UFe2P2 [I4/mmm]
functional: DFT-r2SCAN
magnetization M: 0.22 μ_B/atom

Co₃RuAg₆Cu₆ [Pm, No. 6], uniaxial strain ∥ [100]: +1%, transverse dimensions constant
functional: DFT-HSE06
magnetization M: 0.50 μ_B/atom

CrMn₂Pd [Cmcm, No. 63]
functional: DFT-r2SCAN
magnetization M: 1.08 μ_B/atom

La₈CoIr₂ [C2/m, No. 12]
functional: DFT-r2SCAN
magnetization M: 0.00 μ_B/atom

V₂MoC₃ [P6₃/mmc, No. 194]
functional: DFT-r2SCAN
magnetization M: 0.00 μ_B/atom

AlSi₇C₇N [R3m, No. 160]
functional: DFT-HSE06
magnetization M: 0.00 μ_B/atom

defect chalcopyrite cobalt thiogallate
functional: DFT-r2SCAN
magnetization M: 0.00 μ_B/atom

Cu₂CdSiP₄ [Pc, No. 7]
functional: DFT-r2SCAN
magnetization M: 0.00 μ_B/atom

Ca2Pt5Be4 [Fmmm]
functional: DFT-r2SCAN
magnetization M: 0.00 μ_B/atom

Co₂Pd₂O₇ [Fd-3m, No. 227]
functional: r²SCAN+U
magnetization M: 0.36 μ_B/atom

Mn₃Sn [P6₃/mmc, No. 194]
functional: SCAN
magnetization M: 0.81 μ_B/atom

Y₆VBi₂ [P-62m, No. 189]
functional: r²SCAN+rVV10
magnetization M: 0.02 μ_B/atom